amorphous Al₂O₃-SiO₂-BaO-Y₂O₃ (molar ratio 42.6:44.1:8.8:4.4)
functional: r2SCAN with HSE06's shift
remark: a learned potential made the glass
theoretical optical gap E_opt from Tauc extrapolation: 6.171 eV
n at 633 nm: 1.625

Ag₃BiF₈ [P2]
functional: r²SCAN
V_zz(Bi): -22.0 ×10²¹ V/m²
EFG asymmetry (Bi): 0.14
unsigned quadrupole coupling constant (QCC) of Bi: 225 MHz
frequency of the uppermost Bi NQR line: 37.4 MHz

Y12Pd6Bi [Im-3]
functional: r²SCAN
Y 4d contribution to N(E_F) in states per eV per Y atom: 0.58
Pd 4d contribution to N(E_F) in states per eV per Pd atom: 0.075
Bi 6s contribution to N(E_F) in states per eV per Bi atom: 0.032
Bi 6p contribution to N(E_F) in states per eV per Bi atom: 0.22

Sr₂FeO₃ [Immm]
functional: r2SCAN+U
B/G ratio: 1.80
P-wave velocity V_P: 5.94 km/s
transverse wave speed c_T: 3.36 km/s
average sound velocity: 3.74 km/s
Θ_D: 451 K
minimal lattice thermal conductivity (k_min): 1.2 W m-1 K-1

EuCu3Fe4O12 [Im-3], (310) surface
functional: r²SCAN
surface energy σ: 1.40 J m-2

K₂Pt(NO₂)₄Cl₂ [P2₁/c]
functional: r²SCAN
bulk modulus B_0: 16 GPa

amorphous Sn54In37Zn9 oxide
functional: r²SCAN
remark: a learned potential made the glass
ε(0): 16.4

Ba2AgAsTe [P63/mmc]
functional: r2SCAN+rVV10
bulk modulus B_0: 43 GPa

Cu₃Au(111) contact to single-layer PtSe₂
functional: r2SCAN+rVV10
energy per unit area to separate the interface into unrelaxed slabs: 0.926 J m-2
interfacial separation d_int: 2.488 Å
WF of the contact: 5.199 eV
vacuum level change (sheet-covered minus bare surface): -0.361 eV

RaVSe₃ [Cmc2₁]
functional: r²SCAN
calculated density: 6.23 g/cm3
E_compound − E_competing phases: -6 meV/atom
E_coh: 4.20 eV/atom

Sc₂Zr₂O₇ [C2/m]
functional: r²SCAN
energy separation between the two highest valence bands: 0.04 eV

MnV₃(PO₄)₄(011) surface [Pm], O-terminated, with O, P, 2 O and Mn beneath
functional: r²SCAN
workfunction: 6.45 eV

AgBi2F12 [P-1]
functional: r2SCAN+rVV10
heat of formation: -1.87 eV/atom

LaScB₁₂ [P4/mmm]
functional: r²SCAN
shortest B–B bond length: 1.61 Å
nearest-neighbour Sc–B distance: 3.00 Å
nearest-neighbour La–B distance: 3.02 Å

potassium arsenide(101̄1) surface [P6₃/mmc], K-terminated, with 2 K beneath
functional: r2SCAN+rVV10
bulk CBM minus lowest unoccupied surface-state energy: 0.20 eV
tensile surface stress τ averaged over in-plane directions: 0.3 N/m

strontium orthotitanate [P2₁/c], T = 300 K
functional: r²SCAN
100 × F_cubic/F_harmonic at classical thermal displacements: 16
percentage share of four-phonon interactions in the scattering of heat-conducting phonons: 13
off-diagonal contribution to lattice thermal conductivity in percent: 25

Pb₂TeO₅(110) surface [C2/c]
functional: r²SCAN
surface energy σ: 0.44 J m-2

CsSrAsSe4 [Pnma]
functional: r2SCAN+rVV10
magnetic moment: 0.00 μB/atom

GeCl₃ [R3̄], at a pressure of 4 GPa
functional: LDA
theoretical VBM–CBM gap: 3.40 eV

CaCo₂As₂ [I4/mmm]
functional: r²SCAN
volume-normalised absorption cross-section of a small spherical particle in water over 400–700 nm: 21 μm²/μm³
volume-normalised absorption cross-section of a small spherical particle in water over 700–1350 nm: 7.4 μm²/μm³

Cu4I3Br [Cm]
functional: HSE06
theoretical VBM–CBM gap: 1.67 eV

VWIrPt [Pmmm]
functional: r²SCAN
G-modulus: 177 GPa
Young's modulus: 447 GPa
ν: 0.26
calculated density: 17.9 g/cm3
bulk modulus: 314 GPa
A_U: 0.78

Ti₂AlN/H-terminated diamond(111) interface
functional: r²SCAN
interface energy per unit area: 0.57 J m-2

MgScGa [P6₃/mmc], neutral gallium monovacancy (VGa), cell size N_atoms = 36
functional: BEEF-vdW
density of states N(E) averaged over approximately E_F ± 0.4 eV: 0.445 states/eV per atom